Simulation summary

Formula & Symmetry & Functional & Result \\
\hline
CaNi4Sb12 & Im-3 & r2SCAN meta-GGA & average atomic basin volume of calcium from Bader analysis 15.3 Å3; average atomic basin volume of nickel from Bader analysis 14.1 Å3; average atomic basin volume of antimony from Bader analysis 27.2 Å3 \\
double perovskite Sr$_2$ZnWO$_6$ & P2$_1$/c & r2SCAN meta-GGA & average atomic basin volume of strontium from Bader analysis 15.8 Å3; average atomic basin volume of zinc from Bader analysis 8.4 Å3; average atomic basin volume of tungsten from Bader analysis 8.4 Å3; average atomic basin volume of oxygen from Bader analysis 12.8 Å3 \\